{"formula": "Ba5Nb3O12F (0001) surface", "sg": "P63/m, no. 176", "xc": "DD-RSH-CAM, as a correction to r2SCAN+rVV10", "surface DD-RSH-CAM ionization potential [eV]": 7.93, "surface electron affinity (EA) from the DD-RSH-CAM hybrid functional [eV]": 0.00}